formula, space group, method, absorptive part ε_2 of the interband dielectric function averaged from 800 to 2500 nm
TmPdSn, No. 62, DFT-r2SCAN, 19
Y3Pd12Al, P4/mmm, DFT-r2SCAN, 22
Sr3Ag2As4, No. 12, r²SCAN+rVV10, 17
Ni2RhZn, No. 139, DFT-r2SCAN, 45
Co2Rh4GaAl, No. 123, DFT-r2SCAN, 26
BaSrZn2Bi4, I4mm, r²SCAN+rVV10, 7.8
CaYPd2P2, P-3m1, DFT-r2SCAN, 12
LaZn2InAl, No. 119, DFT-r2SCAN, 30